{"compound": "Ce2UOs3", "space_group": "R-3m, no. 166", "method": "r2SCAN meta-GGA", "mean interband ε2 from 800 to 2500 nm": 51}
{"compound": "Ti2RhPd5", "space_group": "Pbam, no. 55", "method": "r2SCAN meta-GGA", "mean interband ε2 from 800 to 2500 nm": 29}